Calculated properties

TiGeSi (space group F222) / DFT (PBE) / unit cell volume (Z = 8): 366.6 Å³